formula & symmetry & method & remark & result \\
\hline
GaAlN2 & I-42d, no. 122 & r²SCAN & - & volume of the conventional unit cell 174.5 Å³; number of atoms in the cell 16 \\
Cr2MoAu12 & I4/m & PET-OMat-S (machine-learned potential) & - & volume of the conventional unit cell (30 atoms) 518.5 Å³; volume per atom 17.28 Å³ \\
Ba4N2HCl & R-3m, no. 166 & GGA-PBEsol & - & volume of the conventional unit cell (hexagonal axes, 24 atoms) 596.6 Å³; volume per atom 24.86 Å³ \\
CsKSe & R-3m & r²SCAN & - & volume of the conventional unit cell (hexagonal axes) 791.3 Å³; number of formula units Z 6 \\
RuAlCo & Pmm2 & r²SCAN & not the ground state & volume of the conventional unit cell 73.64 Å³; number of formula units Z 2 \\
Si5CGe4 & I-4m2 & r²SCAN+SOC & - & volume of the conventional unit cell (20 atoms) 374.6 Å³; volume per atom 18.73 Å³ \\
BAl4As4Sb & I-4m2, no. 119 & LDA & - & volume of the conventional unit cell 429.9 Å³; number of formula units Z 2 \\
MoGa2 & P6222 & HSE & - & volume of the conventional unit cell 136.8 Å³; number of formula units Z 3 \\